Computed values

Within r2SCAN, Pt5PdCo2 (space group I4/mmm) (remark: another spin order may be lower) is found to have a net moment per formula unit of 6.18 μB.

Within r2SCAN, Cr3W3C2N4 (space group P3m1) (remark: another spin order may be lower) is found to have a net magnetic moment of 7.63 μB per formula unit.

RhCo2 (space group P-3m1) was studied in r²SCAN+rVV10, where its total magnetic moment equals 4.5 μB per formula unit.

Within r²SCAN+U, Cu15LaCaSr39O64 (space group P1) is found to have a total magnetic moment of 0.00 μB per formula unit.

Bi2AlNaK2 (space group Ibam) was studied in r²SCAN+rVV10, where its total magnetic moment equals 0.00 μB per formula unit.

Ni3Ta3B2P (space group P-6) was studied in PBE, where its net magnetic moment equals 0.00 μB per formula unit.

Fe2CdO4 spinel ferrite was studied in r²SCAN+U, where its magnetic moment equals 0.00 μB/formula unit.

Within r2SCAN, RuMgO4Cl (space group C2/m) (remark: another spin order may be lower) is found to have a magnetic moment per formula unit of 1.00 μB.

BaCu2SnSe4 (space group Ama2) was studied in r²SCAN+rVV10, where its net moment per formula unit equals 0.00 μB.

Within r2SCAN, SnAuMnNbSi (space group Pmc2_1) is found to have a total spin moment of 0.00 μB/formula unit.

Al2MnO5 (space group C2/m) was studied in r²SCAN+U (remark: the magnetic order is undecided), where its total spin moment equals 3.00 μB/formula unit.

CrAuF3 (space group P1) was studied in r²SCAN+U (remark: the magnetic order is undecided), where its total magnetic moment equals 0.24 μB/formula unit.

Ta14CsSi14N35 (space group P-6) was studied in r2SCAN (remark: the magnetic order is undecided), where its magnetic moment equals 3.52 μB/formula unit.

FeSi-type RuSi (space group P213) was studied in r2SCAN, where its magnetic moment equals 0.00 μB per formula unit.

Within r2SCAN, Pd16Ta5Ti7 (space group Pmmm) is found to have a total spin moment per formula unit of 0.00 μB.

cubic Laves phase Rh2Sm was studied in MS2 (remark: 4f moments left out), where its magnetic moment per formula unit equals 0.00 μB.